Computed values

Compound & Symmetry & Case & Functional & Result \\
\hline
Ba1 O17 Si5 Y4 & P2_1/m & Zr-on-Y substitution, Wyck. 4f, x/a = 0.35, y/b = 0.66, z/c = 0.02 & r²SCAN with HSE06 band edges & unpaired electron number in the q = +1 state 0.00; unpaired electron number in the q = 0 state 1; unpaired electron number in the q = -1 state 0.00 \\
Ag2 Al9 La3 & Immm & - & r2SCAN meta-GGA & La 5d PDOS at E_F (states/eV/La atom) 0.83; La 4f PDOS at E_F (states/eV/La atom) 0.071; Ag 4d PDOS at E_F (states/eV/Ag atom) 0.080; Al 3p PDOS at E_F (states/eV/Al atom) 0.22 \\